DFT results

At the derived from the RPA on the volume (on r2SCAN's orbitals) level, Ba₂NiThO₆ (space group No. 225) shows a density (RPA) of 7.57 g/cm^3.